Calculated properties

PBEsol predicts that Al3GaN4 (Pm-3m, no. 221) has a unit cell volume of 68.66 Å³ and a number of formula units Z of 1.
PET-OMat-S (machine-learned potential) gives Y3Pd3Al2Cd (Amm2) a unit cell volume of 372.8 Å³ and a number of formula units Z of 2.
PBEsol gives ZrTiW2Si2 (P4mm, no. 99) a unit cell volume of 96.95 Å³ and a number of atoms in the cell of 6.
r2SCAN predicts that Zn2AlO4 (I4/mmm, no. 139) has a unit cell volume of 139.0 Å³ and a number of atoms in the cell of 14.
PBEsol gives BaSrPBr (R3m, no. 160) a unit cell volume (hexagonal axes) of 401.6 Å³ and a number of formula units Z of 3.
LDA predicts that alpha-quartz SiO2 has a unit cell volume (Z = 3) of 103.4 Å³.
MACE-MPA-0+D3(BJ) (machine-learned potential) predicts that La3Y2GaO9 (P3m1) has a unit cell volume of 214.8 Å³, a number of atoms in the cell of 15 and a volume per atom of 14.32 Å³.
r2SCAN+rVV10 gives GdNbSiN4 (P2_1/c, no. 14) a unit cell volume of 335.4 Å³ and a number of atoms in the cell of 28.
MACE-MPA-0 (machine-learned potential) gives Hf2CTe (R3m, no. 160) a unit cell volume (hexagonal axes, Z = 3) of 207.7 Å³.
MACE-MPA-0 (machine-learned potential) predicts that RhCo2Ni2 (Immm, no. 71) has a unit cell volume (10 atoms) of 117.9 Å³ and a volume per atom of 11.79 Å³.
LAK gives Sc5Ga3 (P63/mcm) a unit cell volume of 344.6 Å³ and a number of atoms in the cell of 16.
r2SCANh gives ZnIn17Al18P36 (Pm, no. 6) a unit cell volume of 1633 Å³ and a number of formula units Z of 1.
PBEsol predicts that Ge2CSi3N8 (Pm, no. 6) has a unit cell volume of 145.8 Å³, a number of atoms in the cell of 14 and a volume per atom of 10.42 Å³.
PBEsol predicts that IrNiSi4 (R-3m, no. 166) has a unit cell volume (hexagonal axes, 18 atoms) of 255.0 Å³ and a volume per atom of 14.17 Å³.
r2SCAN+rVV10 gives PuHBr2 (R3m, no. 160) a unit cell volume (hexagonal axes) of 281.8 Å³, a number of formula units Z of 3 and a volume per atom of 23.48 Å³.
MACE-MPA-0 (machine-learned potential) gives NbNi4P2 (P4_2/mnm, no. 136) a unit cell volume (14 atoms) of 166.4 Å³.
LDA predicts that MoO3 (P4/nmm) has a unit cell volume (Z = 2) of 108.9 Å³.
PBEsol predicts that CoSi2 (P6/mmm, no. 191) has a unit cell volume of 36.38 Å³, a number of formula units Z of 1 and a volume per atom of 12.13 Å³.
PET-OMAD-S (machine-learned potential) gives AgZn3 (P-6m2, no. 187) a unit cell volume of 58.42 Å³, a number of formula units Z of 1 and a volume per atom of 14.61 Å³.
r2SCAN predicts that La3YSc3AlO12 (P1, no. 1) has a unit cell volume of 250.0 Å³ and a number of atoms in the cell of 20.
vdW-DF2 predicts that SnPtSe4 (C2/m) has a unit cell volume of 331.8 Å³ and a number of atoms in the cell of 12.
r2SCAN+rVV10 gives La5Ni3Ga2Si3BrF (R3m) a unit cell volume (hexagonal axes, 45 atoms) of 987.3 Å³.
PBEsol predicts that rock-salt ScBi (Fm-3m, no. 225) has a unit cell volume (8 atoms) of 209.7 Å³ and a volume per atom of 26.21 Å³.
r2SCAN gives NiBe3 (P3m1, no. 156) a unit cell volume (Z = 3) of 98.04 Å³.
PBEsol gives Ba2Ca2Zn2AsPBi2 (Cm, no. 8) a unit cell volume of 569.2 Å³ and a number of formula units Z of 2.
r2SCAN+rVV10 predicts that CoAlO2(OH)2 (Pmn21) has a unit cell volume (16 atoms) of 125.8 Å³ and a volume per atom of 7.860 Å³.
r2SCAN predicts that K2Cu2Cd(CN)6 (C2/m) has a unit cell volume (Z = 2) of 627.6 Å³ and a volume per atom of 18.46 Å³.
HISS gives Sc2CdGa2 (P4/mbm, no. 127) a unit cell volume of 196.8 Å³ and a number of atoms in the cell of 10.
r2SCAN predicts that LiGa2 (Imma, no. 74) has a unit cell volume of 205.7 Å³ and a number of formula units Z of 4.
r2SCAN predicts that LaLuV2O8 (I-4m2, no. 119) has a unit cell volume (24 atoms) of 335.9 Å³.
PBEsol predicts that Ag2CuIn (I-4m2, no. 119) has a unit cell volume of 131.2 Å³, a number of formula units Z of 2 and a volume per atom of 16.40 Å³.
r2SCAN gives NaAlGe (F-43m, no. 216) a unit cell volume of 252.7 Å³ and a number of formula units Z of 4.